Sr₂UO₅ (space group P2₁/c) | DFT-r2SCAN | shortest U–O distance: 1.97 angstrom | shortest Sr–O distance: 2.44 angstrom
NbW₅Mo₂ (space group I4/mmm) | DFT-r2SCAN | shortest Nb–W distance: 2.75 angstrom | shortest W–Mo distance: 2.75 angstrom | closest W–W contact distance: 2.75 angstrom
Ta6Mn5Ru (space group Immm) | DFT-r2SCAN | shortest Ta–Mn distance: 2.62 angstrom | shortest Ta–Ru distance: 2.68 angstrom
Sr₃Ni₂Ga₃ (space group Cmcm) | DFT-r2SCAN | shortest Ni–Ga distance: 2.44 angstrom | shortest Sr–Ga distance: 3.11 angstrom | shortest Sr–Ni distance: 3.19 angstrom
PuSb4O12 (space group Im-3) | r²SCAN+U | shortest Sb–O distance: 1.97 angstrom | shortest Pu–O distance: 2.52 angstrom
CrPd₂Cu (space group P4/mmm) | DFT-r2SCAN | shortest Cr–Pd distance: 2.67 angstrom | shortest Pd–Cu distance: 2.67 angstrom
Sr2AuZn3 (space group Fmmm) | DFT-r2SCAN | closest Zn–Zn contact distance: 2.56 angstrom | shortest Au–Zn distance: 2.62 angstrom | shortest Sr–Au distance: 3.32 angstrom | shortest Sr–Zn distance: 3.35 angstrom
C₁₀H₁₆N₄O₂ (space group P-1) | r²SCAN+rVV10 | shortest C–H distance: 1.08 angstrom | shortest C–N distance: 1.32 angstrom | shortest C–O distance: 1.33 angstrom
Na2PuSe3 (space group C2/m) | r²SCAN+rVV10 | shortest Pu–Se distance: 2.82 angstrom | shortest Na–Se distance: 2.90 angstrom
CH8N4O4S (space group P-1) | r²SCAN+rVV10 | shortest H–N distance: 1.01 angstrom | shortest C–N distance: 1.32 angstrom | shortest O–S distance: 1.47 angstrom
Ti₄AsSe₅ (space group C2/m) | DFT-r2SCAN | shortest Ti–Se distance: 2.51 angstrom | shortest Ti–As distance: 2.53 angstrom
NaPtAlO₄ (space group Imma) | DFT-r2SCAN | shortest Al–O distance: 1.92 angstrom | shortest Pt–O distance: 2.04 angstrom | shortest Na–O distance: 2.15 angstrom
SrZnAsI (space group R-3m) | r²SCAN+rVV10 | shortest Zn–As distance: 2.56 angstrom | shortest Sr–As distance: 3.15 angstrom | shortest Sr–I distance: 3.21 angstrom
Rb₃Li₂HgF₉ (space group P-3m1) | DFT-r2SCAN | shortest Li–F distance: 1.86 angstrom | shortest Hg–F distance: 2.08 angstrom | shortest Rb–F distance: 2.88 angstrom
Cu15Zn4Si (space group P4/mmm) | DFT-r2SCAN | closest Cu–Cu contact distance: 2.51 angstrom | shortest Cu–Si distance: 2.51 angstrom | shortest Cu–Zn distance: 2.56 angstrom
CuBr₂·4H₂O (space group P2₁/c) | r²SCAN+rVV10 | shortest O–H distance: 0.98 angstrom | shortest Cu–O distance: 1.96 angstrom | shortest H–Br distance: 2.39 angstrom
Ca₃Ir₃Zn (space group Cmcm) | DFT-r2SCAN | closest Ir–Ir contact distance: 2.46 angstrom | shortest Ir–Zn distance: 2.56 angstrom | shortest Ca–Ir distance: 2.96 angstrom
CrCo₃Ni₁₂ (space group P4/mmm) | DFT-r2SCAN | closest Ni–Ni contact distance: 2.46 angstrom | shortest Co–Ni distance: 2.47 angstrom | shortest Cr–Ni distance: 2.47 angstrom
Au8In2Bi (space group P-1) | DFT-r2SCAN | closest Au–Au contact distance: 2.74 angstrom | shortest Au–In distance: 2.88 angstrom | shortest Au–Bi distance: 2.97 angstrom
VPdAu (space group C2/c) | DFT-r2SCAN | shortest Pd–Au distance: 2.74 angstrom | shortest V–Au distance: 2.74 angstrom
K₄Ce₃ThSe₈ (space group R-3m) | r²SCAN+rVV10 | shortest Th–Se distance: 2.95 angstrom | shortest Ce–Se distance: 2.99 angstrom | shortest K–Se distance: 3.28 angstrom
Ce2Co7B3 (space group P6/mmm) | DFT-r2SCAN | shortest Co–B distance: 2.04 angstrom | closest Co–Co contact distance: 2.44 angstrom | shortest Ce–Co distance: 2.86 angstrom
Ru₂WGa (space group P4/mmm) | DFT-r2SCAN | shortest Ru–Ga distance: 2.59 angstrom | shortest Ru–W distance: 2.68 angstrom
Tb₂CdGe₂ (space group P4/mbm) | DFT-r2SCAN | closest Ge–Ge contact distance: 2.50 angstrom | shortest Cd–Ge distance: 2.91 angstrom | shortest Tb–Ge distance: 2.95 angstrom